At the r2SCAN level, W4Ni2C in Fd-3m shows a reflectance at 450 nm of 52 %, a reflectance at 550 nm of 56 %, a reflectance at 633 nm of 57 % and a reflectance at 650 nm of 57 %. According to r2SCAN+rVV10, Bi in No. 63 has a reflectance at 450 nm of 76 %, a reflectance at 550 nm of 79 %, a reflectance at 633 nm of 80 % and a reflectance at 650 nm of 80 %.